[r2SCAN meta-GGA] FeAl6 (Cmcm, no. 63): energy above hull = 6 meV/atom, cohesive energy = 3.87 eV/atom, states at Fermi level = 0.33 per eV per atom, unenhanced Sommerfeld coefficient = 5.39 mJ/(mol K²), density = 3.52 g/cm³ [experiment: density = 3.45 g/cm³ (orthorhombic)]